Calculated properties

According to r²SCAN, cubic ReO<sub>3</sub> has a cell volume of 52.59 Å³ and a number of atoms in the cell of 4.
According to GGA-PBE, LaNi<sub>3</sub>Ga<sub>2</sub> (P-62m, #189) has a cell volume (Z = 3) of 289.3 Å³ and a volume per atom of 16.07 Å³.
According to PET-MAD-S 1.6 (machine-learned potential), GaInN<sub>2</sub> (Cm, #8) has a cell volume of 428.3 Å³ and a number of formula units Z of 8.
At the PET-OMat-S+D3(BJ) (machine-learned potential) level, Mo2VReS8 (Imm2, No. 44) shows a cell volume (Z = 2) of 412.2 Å³.
At the GGA-PBEsol level, ordered CdS<sub>0.6</sub>Te<sub>0.4</sub> (Imm2, #44) shows a cell volume of 563.5 Å³ and a number of atoms in the cell of 20.
At the r²SCAN+U level, Cs<sub>2</sub>HgNpBr<sub>6</sub> (Pmmn, #59) shows a cell volume (20 atoms) of 975.8 Å³.
At the HSE12 level, Hf<sub>3</sub>TiZr<sub>4</sub>N<sub>2</sub> (Fmmm, #69) shows a cell volume of 720.4 Å³ and a number of formula units Z of 4.
According to PET-OMAD-S (machine-learned potential), Ag<sub>4</sub>Al<sub>3</sub>GaS<sub>8</sub> (C2, #5) has a cell volume (32 atoms) of 663.9 Å³ and a volume per atom of 20.75 Å³.